Calculated properties

formula	space group	functional	direction-averaged μ<sub>e</sub> at 300 K [cm² V⁻¹ s⁻¹]	ab-plane electron mobility μ<sub>e</sub> at T = 300 K [cm² V⁻¹ s⁻¹]	c-axis component of the electron mobility tensor at 300 K [cm² V⁻¹ s⁻¹]
ordered Mg<sub>0.5</sub>Zn<sub>0.5</sub>O	R-3m	PBEsol on HSE06 bands+SOC	229.3	217.2	253.5